| crystal | space group | method | result |
|---|---|---|---|
| orthorhombic Cu5In7Sc | Imm2, orthorhombic | r²SCAN | volume of the unit cell (26 atoms) 474.0 Å³; volume per atom 18.23 Å³ |
| alpha-bismuth(III) telluride | - | PET-OMATPES (a learned potential that was trained on r2SCAN), at its own relaxed structure and not DFT's | unit cell volume (hexagonal axes) 546.6 Å³; number of formula units Z 3 |
| Sn3Te2I2 | R-3m | r2SCAN+rVV10 | cell volume V (hexagonal axes) 745.3 Å³; number of formula units Z 3 |
| wolframite-type gallium tantalate | P2/c, monoclinic | PBEsol+U | unit cell volume 127.6 Å³; number of formula units Z 2 |
| monoclinic Al2MoTa2W3 | Pm, monoclinic | PBEsol | unit cell volume 125.7 Å³; number of atoms in the cell 8 |
| tetragonal Be3O4Zn | I-42m, tetragonal | HSE06 | conventional cell volume 126.5 Å³; number of formula units Z 2; volume per atom 7.905 Å³ |
| C15 ScAl2 | Fd-3m | PET-MAD-S 1.6 (machine-learned potential) | unit-cell volume 427.5 Å³; number of atoms in the cell 24 |
| rhombohedral CoNi3Ta2 | R-3m, rhombohedral | HSE06 | cell volume V (hexagonal axes, Z = 3) 225.3 Å³; volume per atom 12.51 Å³ |